Crystal & Space group & Theory & Result \\
\hline
Ca6 N3 Na2 & R$\bar{3}$m, rhombohedral & r2SCAN meta-GGA & unit cell volume (hexagonal axes, 33 atoms) 861.6 Å³ \\
Cu3 Pt4 & I4/mmm, tetragonal & optPBE-vdW & unit cell volume 200.5 Å³; number of atoms in the cell 14 \\
NiBiP & Pca21 & PET-OMat-S (machine-learned potential) & unit cell volume 222.3 Å³; number of atoms in the cell 12 \\
InGa2Al3N6 & Cm & PET-MAD-S 1.6 (machine-learned potential) & unit cell volume 276.4 Å³; number of formula units Z 2 \\